First-principles data

r2SCAN meta-GGA predicts that ZnTeO₄ (space group I4̄, #82) has an average volume per atom of 19.6 Å^3/atom.

HSE06@PBE gives Li16Ta2N8O (space group R-3) a theoretical direct band gap of 4.589 eV.